First-principles data

orthorhombic Ca₂Au₃P (Pmm2) by r2SCAN → ΔE_hull 65 meV per atom, cohesive energy of the solid 3.79 eV/atom, electronic density of states at the Fermi level N(E_F) 0.36 per eV per atom, γ_band 5.10 mJ/(mol K²), mass per unit volume 8.78 g/cc, E_form (SOC) -0.835 eV/atom
rhombohedral Rb₄CaBr₆ (R3̄c) by r2SCAN+rVV10 → isochoric molar heat capacity at 50 K 172 J/(mol K), isochoric molar heat capacity at 100 K 236 J/(mol K), isochoric molar heat capacity at 200 K 263 J/(mol K), isochoric molar heat capacity at 298 K 270 J/(mol K), isochoric molar heat capacity at 600 K 273 J/(mol K), isochoric molar heat capacity at 1000 K 274 J/(mol K)
tetragonal YMg₂Pd₃ (P4/mmm) by r2SCAN → ΔE_hull 43 meV per atom, cohesive energy of the solid 4.05 eV/atom, electronic density of states at the Fermi level N(E_F) 0.42 per eV per atom, γ_band 6.00 mJ/(mol K²), mass per unit volume 7.14 g/cc
tetragonal CaCoSb₂ (P4/nmm) by PBEsol+DMFT → electronic specific-heat coefficient γ 12.908 mJ/(mol K²)
monoclinic W₃Al₂Si₄ (C2) by r2SCAN → ΔE_hull 0.0 meV per atom, cohesive energy of the solid 5.80 eV/atom, electronic density of states at the Fermi level N(E_F) 0.37 per eV per atom, γ_band 7.92 mJ/(mol K²), mass per unit volume 9.54 g/cc, E_form (SOC) -0.253 eV/atom
orthorhombic Ti₃SiN (Cmcm) by r2SCAN, quasi-harmonic to first order, at constant pressure, with the electrons' part, if any → constant-pressure heat capacity C_p at room temperature computed with the r2SCAN functional 103.0 J/(mol K)
tetragonal CaCu₂Ga₂ (P4/nmm) by r2SCAN → ΔE_hull 22 meV per atom, cohesive energy of the solid 3.45 eV/atom, electronic density of states at the Fermi level N(E_F) 0.43 per eV per atom, γ_band 5.10 mJ/(mol K²), mass per unit volume 5.85 g/cc
tetragonal Y₂VAsO₈ (I4̄m2) by PET-OMAD-S (machine-learned potential) → average linear CTE at room temperature 4.068 10⁻⁶/K, Gruneisen gamma at room temperature 0.677, heat capacity at room temperature under constant pressure 224.2 J/(mol K), S(298.15 K) 231.4 J/(mol K)
Ta4V3W (P4/mmm) by PBEsol+DMFT → electronic specific-heat coefficient γ 35.696 mJ/(mol K²)
tetragonal Ta₄NiGe (P4/mcc) by r2SCAN → ΔE_hull 45 meV per atom, cohesive energy of the solid 7.05 eV/atom, electronic density of states at the Fermi level N(E_F) 0.65 per eV per atom, γ_band 9.24 mJ/(mol K²), mass per unit volume 14.67 g/cc, E_form (SOC) -0.334 eV/atom
tetragonal TaPd₆Cu (P4/mmm) by r2SCAN → ΔE_hull 0.0 meV per atom, cohesive energy of the solid 4.89 eV/atom, electronic density of states at the Fermi level N(E_F) 0.66 per eV per atom, γ_band 12.40 mJ/(mol K²), mass per unit volume 12.45 g/cc, E_form (SOC) -0.336 eV/atom
tetragonal LaFeGe₃ (I4mm) by r2SCAN → vibrational contribution to the entropy at 50 K 19.0 J/(mol K), vibrational contribution to the entropy at 100 K 62.5 J/(mol K), vibrational contribution to the entropy at 200 K 131.5 J/(mol K), vibrational contribution to the entropy at 298 K 177.5 J/(mol K), vibrational contribution to the entropy at 600 K 262.5 J/(mol K), vibrational contribution to the entropy at 1000 K 325.5 J/(mol K)
paracostibite (CoSbS) by r2SCAN → vibrational contribution to the entropy at 50 K 4.2 J/(mol K), vibrational contribution to the entropy at 100 K 19.2 J/(mol K), vibrational contribution to the entropy at 200 K 51.9 J/(mol K), vibrational contribution to the entropy at 298 K 77.4 J/(mol K), vibrational contribution to the entropy at 600 K 126.6 J/(mol K), vibrational contribution to the entropy at 1000 K 164.1 J/(mol K)
rhombohedral Zr₂Mn₃Ni (R3̄m) by r2SCAN → ΔE_hull 0.0 meV per atom, cohesive energy of the solid 4.53 eV/atom, electronic density of states at the Fermi level N(E_F) 0.55 per eV per atom, γ_band 7.80 mJ/(mol K²), mass per unit volume 7.03 g/cc
ScVAs (Pnma) by r2SCAN → ΔE_hull 75 meV per atom, cohesive energy of the solid 4.84 eV/atom, electronic density of states at the Fermi level N(E_F) 0.52 per eV per atom, γ_band 3.69 mJ/(mol K²), mass per unit volume 5.70 g/cc
tetragonal LaMnNP (P4/nmm), (001) plane strained biaxially by +3%, remaining dimensions unchanged by PBEsol+DMFT → electronic specific-heat coefficient γ 16.960 mJ/(mol K²)
monoclinic CaGeSi (P2/m) by r2SCAN → ΔE_hull 16 meV per atom, cohesive energy of the solid 4.03 eV/atom, electronic density of states at the Fermi level N(E_F) 0.17 per eV per atom, γ_band 1.20 mJ/(mol K²), mass per unit volume 3.37 g/cc
monoclinic Ca₂ZnBiAs (P2₁/m) by r2SCAN+rVV10 → vibrational contribution to the entropy at 50 K 33.0 J/(mol K), vibrational contribution to the entropy at 100 K 83.5 J/(mol K), vibrational contribution to the entropy at 200 K 155.5 J/(mol K), vibrational contribution to the entropy at 298 K 202.5 J/(mol K), vibrational contribution to the entropy at 600 K 287.5 J/(mol K), vibrational contribution to the entropy at 1000 K 351.0 J/(mol K)
orthorhombic Cr₃CN (Cmcm) by PBEsol+DMFT → electronic specific-heat coefficient γ 15.760 mJ/(mol K²)
tetragonal Mg₂Rh₄InSn (P4/mmm) by r2SCAN → ΔE_hull 0.0 meV per atom, cohesive energy of the solid 4.52 eV/atom, electronic density of states at the Fermi level N(E_F) 0.19 per eV per atom, γ_band 3.52 mJ/(mol K²), mass per unit volume 9.28 g/cc, E_form (SOC) -0.658 eV/atom
Ba2ZrNbO6 (Fm-3m) by r2SCAN → ΔE_hull 19 meV per atom, cohesive energy of the solid 6.66 eV/atom, electronic density of states at the Fermi level N(E_F) 0.23 per eV per atom, γ_band 5.3 mJ/(mol K²), mass per unit volume 6.44 g/cc
Cu5Zn6 (Immm) by r2SCAN → ΔE_hull 37 meV per atom, cohesive energy of the solid 2.65 eV/atom, electronic density of states at the Fermi level N(E_F) 0.29 per eV per atom, γ_band 7.5 mJ/(mol K²), mass per unit volume 8.23 g/cc
tetragonal CuZn₃Al₁₂ (P4/mmm) by r2SCAN → ΔE_hull 63 meV per atom, cohesive energy of the solid 3.19 eV/atom, electronic density of states at the Fermi level N(E_F) 0.36 per eV per atom, γ_band 13.6 mJ/(mol K²), mass per unit volume 3.93 g/cc
monoclinic Ag₂SO₃ (P2₁/c) by r2SCAN → isochoric molar heat capacity at 50 K 45.0 J/(mol K), isochoric molar heat capacity at 100 K 73.2 J/(mol K), isochoric molar heat capacity at 200 K 100.2 J/(mol K), isochoric molar heat capacity at 298 K 115.8 J/(mol K), isochoric molar heat capacity at 600 K 136.8 J/(mol K), isochoric molar heat capacity at 1000 K 144.6 J/(mol K)